| Formula | Space group | Case | Method | Remark | Result |
|---|---|---|---|---|---|
| Co5NiGa6 | Cmmm | - | r²SCAN | - | Co–Ga nearest-neighbor distance 2.47 Å; Ni–Ga nearest-neighbor distance 2.49 Å |
| MgZn₃Se₄ | P4̄3m | conduction electrons | HSE06 + spin-orbit coupling | - | Seebeck coefficient at 300 K and a carrier concentration of 1e+18 cm⁻³ -255 μV K⁻¹; Seebeck coefficient at 300 K and a carrier concentration of 1e+19 cm⁻³ -94 μV K⁻¹; Seebeck coefficient at 300 K and a carrier concentration of 1e+20 cm⁻³ -24 μV K⁻¹ |
| GeSi₂O₆ | C2/c | germanium interstitial (Geᵢ), at the allowed chemical potentials that minimize its formation energy | r²SCAN with HSE06 band edges | further charges may be stable | E_form (E_F at midgap) 1.81 eV |
| CaIn2BaCl6 | R3 | - | r²SCAN | - | V/N 33.7 Å³ per atom |
| BePb₃S₄ | I4̄2m | - | HSE06 | - | formation energy -0.46 eV atom⁻¹ |
| Pb₂ZrTiO₆ | I4mm | titanium antisite on the zirconium site (Ti_Zr) | the study of a defect in HSE06 (with r²SCAN's lattice and size correction) | - | E_C − E_D (HSE06) 3.10 eV; distance of the deepest charge transition level from the closer band edge, calculated with HSE06 0.48 eV |
| V₂IrPd | P4/mmm | - | r²SCAN + spin-orbit coupling | - | magnetocrystalline anisotropy K 0.79 MJ/m³; magneto-crystalline anisotropy energy E_MCA 0.14 meV per magnetic atom |
| beta-Ga₂O₃ | - | fluorine at the oxygen position neighboring calcium at the gallium position (F_O–Ca_Ga) | r²SCAN | - | association energy (positive = bound) for Ca_Ga× + F_O• ⇌ (Ca_Ga–F_O)• 0.55 eV; association energy (positive = bound) for Ca_Ga′ + F_O• ⇌ (Ca_Ga–F_O)× 0.84 eV |